r2SCAN predicts that the barium palladium silicide BaPd₂Si (No. 194) has a colour CIELAB (L*) of 74, a colour CIELAB (a*) of 5, a colour CIELAB (b*) of 2 and a colour CIELAB (C*) of 5.